Compound  Symmetry  Theory  Result
Ti6CN5  P-31m  DFT-LDA  cell volume (12 atoms) 110.6 Å³
HgZn3Se3Te  Pmm2  HSE06 hybrid DFT  cell volume V (8 atoms) 208.6 Å³
LaGeBi  Cmcm  DFT (PBE)  conventional cell volume 346.8 Å³; number of atoms in the cell 12
HfZr2MoN4  P3m1  r2SCAN+SOC  volume of the unit cell 91.14 Å³; number of atoms in the cell 8